DFT results

Within r2SCAN meta-GGA, triclinic BiCuO₅As (space group P1̄, No. 2) is found to have a shear modulus of 27.6 GPa, a Young's modulus of 69.2 GPa, a Poisson ratio of 0.25, a density of 6.45 g/cm³, a hydrostatic bulk modulus of 40.5 GPa and a universal anisotropy index of 5.4.
pyrite-type TiO₂ (space group Pa3̄, No. 205) was studied in HSE06 hybrid DFT, where its formation energy equals -2.97 eV per atom. When TiO2 (phase not stated) is measured, the formation enthalpy is -944.7 kJ/mol, or -3.264 eV/atom (298 K).
Within r2SCAN+U, monoclinic FeO (space group C2/m, No. 12) is found to have a hole mass (along b) of 2.9 m_e and a hole mass (at 14° from the normal to the ab plane) of 17 m_e.
AgCuZn2 (space group P4/mmm) was studied in SCAN, where its density of states within about 0.2 eV of the Fermi level equals 0.234 states/eV per atom and its mean Fermi velocity equals 12.54 10⁵ m/s.
Within r2SCAN meta-GGA, ZnGaAlO4 (space group Imma) is found to have a highest polar longitudinal frequency of 759 cm-1.
Within r2SCAN shifted to the HSE06 gap, LaEu3V4O16 (space group C222) is found to have an onset of direct absorption at 1 per μm of 3.35 eV, a calculated onset above band gap of 0.01 eV, an onset of direct absorption at 10 per μm of 3.38 eV, a direct absorption at 589 nm of 0.00 per μm and an efficiency of an ideal solar cell 0.5 μm thick by direct absorption of 2.0 %.
Within r2SCAN meta-GGA, monoclinic Ga₃Ag₃La (space group P2₁/m, No. 11) is found to have an interband ε2 (3 eV) of 13 and an interband ε2 (5 eV) of 6.3.
orthorhombic Ni₂RaB₂ (space group Cmcm, No. 63) was studied in r2SCAN meta-GGA, where its bulk modulus equals 85 GPa.
monoclinic Ga₂Ba₂Ge (space group C2/m, No. 12) was studied in r2SCAN meta-GGA, where its elastic constant (C44) equals 33.6 GPa, its elastic constant (C55) equals 22.1 GPa, its elastic constant (C66) equals 24.6 GPa, its elastic constant (C15) equals 0.1 GPa, its elastic constant (C25) equals 5.7 GPa and its elastic constant (C35) equals -17.0 GPa.
Within r2SCAN meta-GGA, the (11-20) surface of HfZr3Sb2P2 (space group P3m1) (3.8 Å film) (remark: doubtful) is found to have a work function of 4.65 eV.
Within r2SCAN meta-GGA, NiIr3 (space group P-6m2) is found to have a magnetic moment of 0.00 μB per atom.
Within GW (G₀W₀@r2SCAN), chalcopyrite LiInTe2 (space group I-42d) is found to have a calculated least direct gap of 2.74 eV, a quasiparticle weight at valence top of 0.77, a quasiparticle weight at conduction bottom of 0.79, a calculated band gap with spin-orbit coupling of 2.49 eV and a calculated least direct gap with spin-orbit coupling of 2.49 eV. As measured, it has a band gap of 1.46 eV (chalcopyrite) and a band gap of 1.5 eV (tetragonal, direct).